HfO2 (Pca21), Sr on Hf's site next to Ti on Hf's site | HSE06 (remark: the host may rearrange around Sr_Hf–Ti_Hf(0)) | binding energy (positive if they attract) (Sr_Hf(0) + Ti_Hf(0) → Sr_Hf–Ti_Hf(0)): 0.73 eV